Compound; Space group; Functional; Result
RbHg2AlTe4; I222; MACE-MPA-0 (machine-learned potential); "volume of the unit cell (16 atoms) 645.4 Å³; volume per atom 40.34 Å³"
KAgCuSbS4; I-4; HSE06+D3; "volume of the unit cell 362.7 Å³; number of formula units Z 2"
tetragonal Cs1 F6 Fe1 Mn1; P4_1; DFT (r2SCAN); "volume of the unit cell 578.9 Å³; number of formula units Z 4"
tetragonal Ag5 Cu1; P4/mmm; DFT (r2SCAN); "volume of the unit cell (6 atoms) 97.98 Å³; volume per atom 16.33 Å³"